[r²SCAN with HSE06 band edges] cadmium sulfide (000-1)–Hf2Ga3 interface (remark: this method failed its lab check): φ_Bn = 0.83 eV, φ_Bp = 1.33 eV